With DFT (LDA), we obtain for rhombohedral GeBi₂Se₄ (space group No. 160) a cell volume V (hexagonal axes, 21 atoms) of 550.8 Å³ and a volume per atom of 26.23 Å³.